Calculated properties

With r2SCAN, we obtain for In16Sn12Bi in Cm an electrons per atom (filled shells, Sn 5p) of 2.4, a band centre from the Fermi level (filled shells, Sn 5p) of -2.96 eV, an electrons per atom (filled shells, Bi 6s) of 1.8, a band centre from the Fermi level (filled shells, Bi 6s) of -10.85 eV, an electrons per atom (filled shells, Bi 6p) of 3.2 and a band centre from the Fermi level (filled shells, Bi 6p) of -2.77 eV.
Calculations on orthorhombic Y₇PdSe₅ in Cmcm, #63 with r2SCAN+rVV10 yield a states at the Fermi level of 0.44 per eV per atom.
With r2SCAN, we obtain for orthorhombic Rh₂SnP in Pmmn, #59 (remark: metallic, and in good metals electrons carry most of the heat) a bulk over shear modulus of 3.06, a longitudinal sound speed of 5.16 km/s, a transverse sound speed of 2.46 km/s, a mean sound speed of 2.77 km/s, a Debye temperature of 325 K and a minimum lattice thermal conductivity of 0.87 W/(m K).
With r2SCAN, we obtain for tetragonal BaLa₂PdO₅(110) in P4/mbm, #127 (outermost layer half a layer of Ba₂O₂, subsurface La, from the bulk band edges) a surface ionization energy of 3.45 eV.
With r2SCAN+rVV10, we obtain for the 155Gd Mössbauer spectrum of trigonal Gd₂GeCl₂ in P-3m1, #164 an isomer shift against a source in SmPd3 (Gd) of 0.55 mm/s, a quadrupole coupling (Gd) of 1.99 mm/s, a field gradient Vzz (Gd) of 4.52 ×10²¹ V/m² and a field gradient's asymmetry (Gd) of 0.05.
With r2SCAN+rVV10, we obtain for tetragonal gadolinium oxybromide in P4/nmm, #129 (temperature: 300 K) a lattice thermal conductivity within one 100 nm grain (a) of 7.4 W/(m K), a lattice thermal conductivity within one 100 nm grain (b) of 7.4 W/(m K) and a lattice thermal conductivity within one 100 nm grain (c) of 0.97 W/(m K).
With r2SCAN+rVV10, we obtain for a SiO₂(100) [I-42d]/KBiS₂(10-14) stack a shortest distance across of 2.09 Å.
Calculations on trigonal WRhAl in P3₁12, #151 with SevenNet-l3i5 (machine-learned potential) yield a bulk modulus of 223 GPa.